Computed values

[PET-OMat-S (machine-learned potential)] HfZr2CN2 in P-3m1: unit-cell volume (6 atoms) = 74.00 Å³, volume per atom = 12.33 Å³
[r²SCAN+SOC] rhombohedral SnSi8C in #160: volume of the unit cell (hexagonal axes, Z = 3) = 582.7 Å³
[DFT-PBEsol] post-perovskite MgGeO3 in Cmcm: unit cell volume = 183.3 Å³, number of atoms in the cell = 20
[DFT-PBE] orthorhombic ZrTiSi2 in #31: unit cell volume = 130.8 Å³, number of formula units Z = 2
[DFT-PBE] hexagonal Mg10LiPb in #189: volume of the conventional unit cell (Z = 1) = 278.4 Å³
[r²SCAN+D3(BJ)] rhombohedral Pt2Cu3 in #166: cell volume V (hexagonal axes) = 195.3 Å³, number of atoms in the cell = 15
[EAM (force field)] rhombohedral W4Mo3 in #160: volume of the conventional unit cell (hexagonal axes, Z = 3) = 333.3 Å³, volume per atom = 15.87 Å³
[DFT (r2SCAN)] orthorhombic LiCaAs in #62: cell volume (Z = 4) = 245.4 Å³
[HSEsol] tetragonal TiCu2Si in #123: unit cell volume (4 atoms) = 51.69 Å³, volume per atom = 12.92 Å³
[DFT (r2SCAN)] rhombohedral Y3VFe8 in #160: unit cell volume (hexagonal axes) = 569.2 Å³, number of formula units Z = 3, volume per atom = 15.81 Å³
[DFT (r2SCAN)] tetragonal TiSiSe in #129 (remark: doubtful: it relaxed to a cell whose proportions differ from the given one's by over 8%): unit cell volume = 102.2 Å³, number of atoms in the cell = 6
[DFT (r2SCAN)] cubic Ca6SnO8 in #225: cell volume V (Z = 4) = 863.4 Å³
[DFT (r2SCAN)] hexagonal ZrOsP in #189: unit cell volume = 138.1 Å³, number of atoms in the cell = 9, volume per atom = 15.34 Å³
[rev-vdW-DF2] PbSnBr4 in R-3m: volume of the conventional unit cell (hexagonal axes) = 625.0 Å³, number of atoms in the cell = 18, volume per atom = 34.72 Å³
[r²SCAN+U] triclinic FeAl2(PO4)3 in #1: unit-cell volume = 538.2 Å³, number of formula units Z = 2, volume per atom = 14.95 Å³
[PET-OMAD-S (machine-learned potential)] ScAl3N4 in Pm-3m: volume of the conventional unit cell = 73.41 Å³, number of atoms in the cell = 8, volume per atom = 9.176 Å³
[r²SCAN-L] cubic Zn2CuAs in #225: volume of the conventional unit cell (Z = 4) = 249.9 Å³
[r²SCAN+SOC] rhombohedral Rb2BaSnI6 in #146: unit cell volume (hexagonal axes) = 1541 Å³, number of formula units Z = 3
[HSE06+D3] rhombohedral CsAl3Sb2Te2 in #160: unit cell volume (hexagonal axes, Z = 3) = 782.2 Å³, volume per atom = 32.59 Å³
[DFT-PBEsol] tetragonal AlIn2Ga5As8 in #119: unit cell volume = 767.5 Å³, number of formula units Z = 2
[r²SCAN-L] tetragonal Hf2PdSb3 in #115: volume of the conventional unit cell = 133.5 Å³, number of formula units Z = 1
[hybrid DFT (HSE06)] hexagonal TiZrSnC in #186: unit cell volume = 129.9 Å³, number of formula units Z = 2, volume per atom = 16.24 Å³
[DFT-PBE] cubic Pd3Fe in #225: unit cell volume (16 atoms) = 238.1 Å³
[DFT-PBEsol] orthorhombic La2Pd2GaAs in #44: volume of the conventional unit cell (12 atoms) = 268.0 Å³
[r²SCAN+rVV10] monoclinic PdSiS3 in #12: unit cell volume (20 atoms) = 414.5 Å³
[DFT-PBEsol] monoclinic Ga3AlN4 in #6: cell volume V = 89.16 Å³, number of formula units Z = 1
[DFT (r2SCAN)] tetragonal BaSr3CaZn in #139: volume of the conventional unit cell (Z = 4) = 1106 Å³
[HSE06+D3] monoclinic TaS2Cl2 in #12: conventional cell volume (20 atoms) = 410.4 Å³, volume per atom = 20.52 Å³
[DFT-PBEsol] orthorhombic Pb2RuTaO6 in #25: volume of the conventional unit cell = 127.8 Å³, number of formula units Z = 1, volume per atom = 12.78 Å³
[DFT-PBEsol] trigonal Li2Zn2Mo3N6 in #156: unit cell volume (Z = 1) = 121.0 Å³
[DFT-PBEsol] tetragonal Pb4CdS5 in #139: unit cell volume (20 atoms) = 494.2 Å³
[DFT-PBEsol] tetragonal Pb2ZrRuO6 in #123: cell volume = 131.7 Å³, number of atoms in the cell = 10